DFT results

Calculations on CoHfNbTa glass (atomic ratio Co:Hf:Nb:Ta = 66:16:11:7) with r2SCAN meta-GGA (remark: a learned potential made the glass; some cells are partly ordered) yield a harmonic heat capacity (100 K) of 0.172 J/(g K), a harmonic heat capacity (150 K) of 0.219 J/(g K), a harmonic heat capacity (200 K) of 0.241 J/(g K), a harmonic heat capacity (250 K) of 0.252 J/(g K), a harmonic heat capacity (300 K) of 0.259 J/(g K) and a harmonic heat capacity (400 K) of 0.266 J/(g K). Calculations on In30.8Sn7.7O61.5 glass with r2SCAN+rVV10 (remark: a learned potential made the glass) yield a harmonic heat capacity (100 K) of 0.164 J/(g K), a harmonic heat capacity (150 K) of 0.237 J/(g K), a harmonic heat capacity (200 K) of 0.292 J/(g K), a harmonic heat capacity (250 K) of 0.333 J/(g K), a harmonic heat capacity (300 K) of 0.362 J/(g K) and a harmonic heat capacity (400 K) of 0.398 J/(g K). Calculations on amorphous Si62B17Y11Al10 oxynitride with 20% N with r2SCAN+rVV10 (remark: a learned potential made the glass) yield a harmonic heat capacity (500 K) of 0.900 J/(g K) and a harmonic heat capacity (600 K) of 0.960 J/(g K). Calculations on FeCoHfB glass (atomic ratio Fe:Co:Hf:B = 62:7:7:24) with r2SCAN meta-GGA (remark: a learned potential made the glass) yield a harmonic heat capacity (500 K) of 0.432 J/(g K) and a harmonic heat capacity (600 K) of 0.440 J/(g K). With r2SCAN+rVV10, we obtain for Ga27.2Zn16O56.8 glass (remark: a learned potential made the glass) a harmonic heat capacity (100 K) of 0.219 J/(g K), a harmonic heat capacity (150 K) of 0.317 J/(g K), a harmonic heat capacity (200 K) of 0.392 J/(g K), a harmonic heat capacity (250 K) of 0.450 J/(g K), a harmonic heat capacity (300 K) of 0.492 J/(g K) and a harmonic heat capacity (400 K) of 0.547 J/(g K). Calculations on amorphous As29Se71 with r2SCAN+rVV10 (remark: a learned potential made the glass) yield a harmonic heat capacity (500 K) of 0.315 J/(g K) and a harmonic heat capacity (600 K) of 0.317 J/(g K). With r2SCAN+rVV10, we obtain for GeSiAsSe glass (atomic ratio Ge:Si:As:Se = 30:12:28:30) (remark: a learned potential made the glass) a harmonic heat capacity (500 K) of 0.347 J/(g K) and a harmonic heat capacity (600 K) of 0.350 J/(g K). With r2SCAN+rVV10, we obtain for In19.6Ga9Sn7.1Zn3.5O60.7 glass (remark: a learned potential made the glass) a harmonic heat capacity (500 K) of 0.457 J/(g K) and a harmonic heat capacity (600 K) of 0.471 J/(g K).